First-principles data

## La6AgGa2 (Immm)
r²SCAN results
magnetic moment: 1.13 μB/formula unit

## Ba2GeTe2Se2 (P2_1/m)
r2SCAN+rVV10 results
magnetic moment: 0.00 μB per formula unit

## Mg4NiO5 (P-3m1)
r2SCAN+U results
remark: the magnetic order is undecided
net moment: 0.67 μB/formula unit

## MoAlB MAB phase (Cmcm)
r²SCAN results
total magnetic moment: 0.00 μB/formula unit

## Mn4Fe2GeSi (P-4m2)
GGA-PBEsol results
remark: doubtful
net moment per formula unit: 4.06 μB

## Hf6AlP2 (Ibam)
r2SCAN+rVV10 results
net moment: 0.00 μB per formula unit

## iridarsenite (IrAs2) (P21/c)
r2SCAN+rVV10 results
total spin moment: 0.00 μB per formula unit

## vanadium diselenide (P6_3/mmc)
DFT-LDA results
net moment per formula unit: 0.41 μB

## BaRhCoSb2 (I-4m2)
WC results
remark: another spin order may be lower
magnetic moment: 1.56 μB per formula unit

## Cd2ZnSe3 (Cmc2_1)
HSE06+D3 results
magnetic moment: 0.00 μB/formula unit

## YCdGe (I4/mmm)
r²SCAN results
total spin moment per formula unit: 0.00 μB

## Zr2NiAl3 (R-3m)
r2SCAN+rVV10 results
net magnetic moment: 0.00 μB/formula unit

## TiWO4 (P2/m)
r2SCAN+U results
magnetic moment: 0.00 μB/formula unit

## Ta2Be3Sb (P6_3/mmc)
r²SCAN results
magnetic moment: 0.00 μB/formula unit

## Y5Pd2Pt (I4/mcm)
r²SCAN results
net moment: 0.93 μB/formula unit

## Li2Fe2Cl7 (C2/m)
r2SCAN+U+rVV10 results
magnetic moment: 0.00 μB per formula unit